Computed values

1. ordered CeZnAl₂Si₀.₅Ge₀.₅ [Amm2, No. 38]: PET-OMat-S (machine-learned potential) lowest zone-center optical phonon frequency (negative if imaginary) 81.66 cm⁻¹
2. Nb₂P₄TaW [Fmm2, No. 42]: PET-OMat-S (machine-learned potential) lowest zone-center optical phonon frequency (negative if imaginary) 123.4 cm⁻¹
3. Ag₇Ir [Fm3̄m, No. 225]: LDA lowest zone-center optical phonon frequency (negative if imaginary) 87.62 cm⁻¹
4. Ba₄GeP [P4/mmm, No. 123]: HISS lowest zone-center optical phonon frequency (negative if imaginary) 34.09 cm⁻¹
5. B₄CO₄ [I4̄, No. 82]: r²SCAN lowest zone-center optical phonon frequency (negative if imaginary) 487.7 cm⁻¹, direction-averaged lattice contribution to the thermal conductivity at 300 K 130.9 W m-1 K-1, phonon thermal conductivity κ_ph in the plane normal to c at 300 K 133.4 W m-1 K-1, orientation-averaged phonon thermal conductivity at 300 K for isotopically pure material 138.1 W m-1 K-1
6. ordered Sc₀.₆In₀.₄N [R3̄m, No. 166]: PET-OMAD-S (machine-learned potential) lowest zone-center optical phonon frequency (negative if imaginary) 85.59 cm⁻¹, direction-averaged lattice contribution to the thermal conductivity at 300 K 9.122 W m-1 K-1, phonon thermal conductivity κ_ph in the plane normal to c at 300 K 10.50 W m-1 K-1, c-axis lattice thermal conductivity at 300 K 6.367 W m-1 K-1, orientation-averaged phonon thermal conductivity at 300 K for isotopically pure material 9.130 W m-1 K-1
7. Cs2SrF4 [I4/mmm], -1% biaxial strain in the (001) plane: HSE lowest zone-center optical phonon frequency (negative if imaginary) 35.40 cm⁻¹
8. CaF2-type FeSi₂, under biaxial strain of +1% in the (111) plane, other dimensions fixed: r²SCAN lowest zone-center optical phonon frequency (negative if imaginary) 293.3 cm⁻¹